AsP2Y3 (#139) | DFT-r2SCAN | number of electrons in occupied 4d states per Y atom 1.9 | number of electrons in occupied 4s states per As atom 1.5 | barycentre of the filled part of the As 4s band referenced to the Fermi energy -10.32 eV | number of electrons in occupied 4p states per As atom 4.0 | barycentre of the filled part of the As 4p band referenced to the Fermi energy -2.19 eV | number of electrons in occupied 3p states per P atom 4.0
MgZnTe2 (Pna21) | r²SCAN+rVV10 | root-mean-square displacement of tellurium atoms along a at 298 K 0.119 angstrom | r.m.s. amplitude of vibration of tellurium parallel to the b axis at 298 K 0.118 angstrom | root-mean-square displacement of tellurium along the c axis at 298 K 0.117 angstrom
BaCaOSb2Sr2 (#107), holes | HSE06 + SOC | peak thermoelectric power factor per relaxation time at room temperature 5.3 ×10¹⁰ W/(m K² s) | peak thermoelectric power factor per relaxation time at 600 K 11 ×10¹⁰ W/(m K² s) | peak thermoelectric power factor per relaxation time at 900 K 17 ×10¹⁰ W/(m K² s)
C2GaNb4 (#194) | DFT-r2SCAN | atomic volume 14.3 Å^3/atom
AuGaS2 (I-42d) | PET-OMAD-S (machine-learned potential) | atomic volume 20.8 Å^3/atom
DyN6Tm5 (#12) | DFT-r2SCAN (remark: 4f levels left out) | convex hull distance ΔE_hull 5 meV per atom | D_calc 10.92 g/cm3
Sr3YNi2O8 (Amm2) | DFT-HSE06 | computed energy gap 0.00 eV
I2O8U (#14) | r²SCAN + SOC | valence-band spin-splitting energy 0.00 meV | spin-splitting parameter α of the valence band 0.00 eV Å | conduction-electron spin splitting 0.00 meV | linear spin-splitting coefficient of the conduction band 0.00 eV Å